Simulation summary

At the GGA-PBEsol level, rock-salt GeS (space group Fm-3m) shows a volume of the unit cell of 151.9 Å³ and a number of formula units Z of 4.
According to HSEsol, B11 ZrAg has a volume of the unit cell of 77.88 Å³, a number of atoms in the cell of 4 and a volume per atom of 19.47 Å³.
According to r2SCAN+U, Pu$_{3}$Br$_{3}$Cl$_{4}$ (space group No. 220) has a volume of the unit cell (Z = 4) of 1128 Å³.
According to r²SCAN, KAg$_{2}$IrF$_{8}$ (space group No. 10) has a volume of the unit cell (12 atoms) of 178.6 Å³.